Simulation summary

## Fe2P-type barium dichloride
r²SCAN+rVV10 shifted to the HSE06 gap results
n∞: 1.78
high-frequency dielectric constant: 3.17
real refractive index (589 nm): 1.81
birefringence Δn at long wavelengths: 0.016
birefringence value (Δn) at λ = 589 nm: 0.017
Abbe no.: 46
measured: BaCl2 (monoclinic): refractive index 1.736 (at 589 nm)